Computed values

DFT (r2SCAN) run on TiGe₂ in P6₂22 finished: density = 6.77 g/cm³, energy above competing phases = 62 meV/atom, cohesive energy = 4.53 eV/atom, states at Fermi level = 0.42 per eV per atom [lab value: TiGe2 (TiSi2 type, Fddd): density = 6.69 g/cm³ (X-ray)]